DFT results

crystal	space group	functional	result
Sr₄Pd₈As₄BiSbP₂	I4mm	MACE-MPA-0 (machine-learned potential)	unit-cell volume (40 atoms) 841.0 Å³; volume per atom 21.03 Å³
TiRuNiAl	F-43m	DFT-LDA	unit-cell volume (Z = 4) 204.0 Å³
PbSn₂S₃	Immm	DFT-LDA	unit-cell volume (Z = 2) 285.1 Å³
Ag₂HgGeSeTe₃	Cm	PET-MAD-S 1.6 (machine-learned potential)	unit-cell volume (16 atoms) 492.8 Å³
BaAu2In2	Pnma	r²SCAN	unit-cell volume (20 atoms) 525.2 Å³; volume per atom 26.26 Å³
NiCu7	Fm-3m	r²SCAN	unit-cell volume 360.8 Å³; number of formula units Z 4
BaRu₂Sn₂	I4/mmm	HSE	unit-cell volume (10 atoms) 239.9 Å³; volume per atom 23.99 Å³
hexagonal Pd₂Ge	-	OFR2	unit-cell volume (Z = 3) 133.7 Å³